r2SCAN with HSE06 band edges predicts that the Y self-interstitial in rhombohedral IrY3O6 [R-3] (at the allowed chemical potentials that minimize its formation energy) has a formation energy (charge +3, Fermi level at VBM) of 3.39 eV, a formation energy (charge +2, Fermi level at VBM) of 3.56 eV, a formation energy (charge +1, Fermi level at VBM) of 4.21 eV, a formation energy (charge 0, Fermi level at VBM) of 5.09 eV and a formation energy (charge -1, Fermi level at VBM) of 6.59 eV.

DFT-r2SCAN predicts that the C-Ti pair (C(N)–Ti(Si)) in β-silicon nitride [P6_3/m] has a binding energy of the complex (C(N)^{+} + Ti(Si)^{0} -> (C(N)–Ti(Si))^{+}, positive means attraction) of -0.27 eV, a binding energy of the complex (C(N)^{0} + Ti(Si)^{0} -> (C(N)–Ti(Si))^{0}, positive means attraction) of -0.40 eV, a binding energy of the complex (C(N)^{-} + Ti(Si)^{0} -> (C(N)–Ti(Si))^{-}, positive means attraction) of 0.05 eV and a binding energy of the complex (C(N)^{-} + Ti(Si)^{-} -> (C(N)–Ti(Si))^{2-}, positive means attraction) of -1.06 eV.